First-principles data

crystal	space group	case	method	remark	result
KIn2NpI6	R3	-	r2SCAN+rVV10	-	effective density of valence states at 300 K 2e+19 per cm³; distance to the next valence band of its spin 0.03 eV; distance to the valence top of the other spin 0.23 eV
Ca5VO6	C2/m	-2% uniaxial strain along [010]	DFT (PBEsol)	not the ground state	lowest optical phonon at the zone centre (negative if imaginary) 181.2 cm⁻¹
LaCuPCl	R-3m	-	r2SCAN+rVV10	-	distance to the next valence band 0.00 eV
Sc₄N₂Te₃	Pnma, orthorhombic	+3% strain applied along the [100] axis	hybrid DFT (HSE06)	-	calculated band gap 1.63 eV